According to r²SCAN, Au3Sn2Bi [P21/m] has a smallest interatomic separation of 2.791 Å.
According to r²SCAN, BiO₂ [No. 15] has a smallest interatomic separation of 2.090 Å.